We ran r²SCAN+U on the (110) surface of SrMg2NiF8 in Cmmm (ending in half a plane of Mg over F) and found that its specific surface energy is 0.56 J m⁻². We ran r²SCAN+rVV10 on the (110) surface of tetragonal AlInAgLiSe₄ in #82 and found that its specific surface energy is 0.56 J m⁻². We ran r2SCAN on the (110) surface of orthorhombic InMg₂SbN₄ in #31 (outermost layer InN, subsurface MgN) and found that its specific surface energy is 1.42 J m⁻². When the (0001) surface of rhombohedral Zr₆As₅N₂H₂ in #166 is calculated with r²SCAN+D4, the specific surface energy is 0.19 J m⁻². We ran r²SCAN+U on the (221) surface of orthorhombic CuGd₃O₆ in #36 (remark: may be polar) and found that its specific surface energy is 0.94 J m⁻². When the (100) surface of tetragonal NiPt₂W in #139 (7.6 Å thick film) is calculated with MACE-MPA-0 (machine-learned potential), the specific surface energy is 2.29 J m⁻². When the (111) surface of HfRh3C in Pm-3m is calculated with r²SCAN+rVV10, the specific surface energy is 1.43 J m⁻². When the (111) surface of alpha-TaBiO₄ is calculated with r2SCAN, the specific surface energy is 0.93 J m⁻².